When VPtO2 (Pm, monoclinic) is calculated with r2SCAN+U (remark: the magnetic order is undecided), the magnetic moment is 0.94 μB per formula unit.